DFT results

compound & space group & system & method & remark & result \\
\hline
CrB-type NiB (010)/orthorhombic BaTiO$_{3}$ (100) Schottky contact & - & - & r2SCAN+rVV10 with HSE06 band edges & this method failed a lab check: a barrier's change between two metals on one substrate & electron barrier 0.412 eV; hole barrier 3.10 eV \\
Ti2TaV3C4 & P-3m1 & at 12 GPa & MACE-MPA-0 (machine-learned potential) & - & volume 11 Å³/atom \\